Simulation summary

r2SCAN gives Ba<sub>4</sub>Cu<sub>2</sub>Sc<sub>2</sub>O<sub>9</sub> (barium copper scandium oxide) (#69) a vibrational free energy (50 K) of 49 meV/atom, a vibrational free energy (100 K) of 47 meV/atom, a vibrational free energy (200 K) of 33 meV/atom, a vibrational free energy (298 K) of 10 meV/atom, a vibrational free energy (600 K) of -100 meV/atom and a vibrational free energy (1000 K) of -302 meV/atom.
r2SCAN+rVV10 predicts that Tl4Y3NpS8 (R-3m) has an energy above hull of 4 meV/atom, a cohesive energy of 4.92 eV/atom, a density of 6.27 g/cm³ and a formation energy with spin-orbit coupling of -1.622 eV/atom.
LDA gives CuIn3Sb2S2 (P-4m2) an elastic constant C33 of 62.35 GPa, an elastic constant C44 of 24.27 GPa, a Poisson's ratio (Hill average) of 0.351, a longitudinal speed of sound in a polycrystal of 3.884 km/s, a transverse speed of sound in a polycrystal of 1.862 km/s and an elastic Debye temperature of 208.7 K.
HSE06 predicts that a (100)-oriented alpha-niobium dioxide surface (#88) (terminated by O over O and Nb, from the bulk band edges) has a surface ionization energy of 5.08 eV.
PBEsol+DMFT predicts that intermetallic VCrPt<sub>6</sub> (#123) (-1.5% biaxial strain in the (001) plane) has a largest lasting moment of a d shell in the paramagnet of 3.849 μB and a largest instantaneous moment of a d shell of 4.016 μB.
PBEsol gives Al<sub>6</sub>AsN<sub>2</sub>P<sub>3</sub> (#156) (+1% biaxial strain in the (0001) plane) a volume of 17.5 Å³ per atom.
PBEsol+DMFT at 600 K with a fixed double counting, paramagnetic gives V<sub>7</sub>Mn<sub>8</sub>Ge (vanadium manganese germanide) (#221) (double counting: fixed, bands: pbesol, kelvin: 600) a paramagnet's gap by DMFT of 0.0 eV, a mass enhancement by DMFT of 1.49, an electronic heat capacity coefficient γ by DMFT, per formula unit of 42.4 mJ/(mol K²), a paramagnet's largest lasting local moment along one axis by DMFT of 0.34 μB and a largest instantaneous local moment along one axis by DMFT of 2.06 μB.
r2SCAN shifted to the HSE06 gap gives MnMoN<sub>2</sub> (manganese molybdenum nitride) (#57) a refractive index at long wavelengths of 3.78, an electronic permittivity of 14.3, a refractive index at 589 nm of 4.70, a birefringence at long wavelengths of 0.285, a birefringence at 589 nm of 0.584 and an onset of direct absorption at 1 per μm of 1.80 eV.
r2SCAN predicts that Y<sub>5</sub>Pd<sub>2</sub>Sb (yttrium palladium antimonide) (#140) has an energy of formation of -0.83 eV per atom.
r2SCAN with HSE06 band edges gives a substitutional hydrogen impurity in diamond cubic silicon an emission width at 300 K (electron capture at charge +1) of 0.26 eV.
derived from diffusion Monte Carlo on cohesion (with LDA's fixed nodes) and from the RPA on formation and cohesion (on r2SCAN's orbitals) gives Ba3As2P (P-62m) a shortfall of the RPA's cohesive energy of 0.08 eV per atom.
r2SCAN predicts that the (110) surface of Fe3AlSi2 (P4/mmm) (5.8 Å film) (remark: doubtful) has a surface energy of 2.07 J/m².